DFT results

Within r²SCAN+rVV10 shifted to the HSE06 gap, tribarium diantimonide (space group P-3m1) is found to have a theoretical E_onset − Eg of 0.51 eV, a direct absorption onset at α = 10 μm⁻¹ of 1.61 eV, an α at 589 nm (direct transitions only) of 14 per μm and an ideal PCE at 0.5 μm absorber thickness (direct transitions only) of 13.8 %.